First-principles data

HSE06 gives the C interstitial in O62.5Al25Hf12.5 glass (remark: this method failed its lab check; a learned potential made the glass; often metastable) a σ of ε(+1/0) − E_VBM over sites of 0.49 eV and a σ of ε(+1/-1) − E_VBM over sites of 0.26 eV.
HSE06 gives a vacancy on the O site in O66.67Hf33.33 glass (remark: this method failed its lab check; a learned potential made the glass) a σ of ε(+2/+1) − E_VBM over sites of 0.34 eV, a σ of ε(+1/0) − E_VBM over sites of 0.27 eV, a σ of ε(0/-1) − E_VBM over sites of 0.27 eV, a σ of ε(-1/-2) − E_VBM over sites of 0.39 eV, a σ of ε(+2/0) − E_VBM over sites of 0.26 eV and a σ of ε(0/-2) − E_VBM over sites of 0.23 eV.